DFT results

bixbyite In2O3, Zr_In-C_O
functional: HSE06
total spin moment for q = 0: 1 μB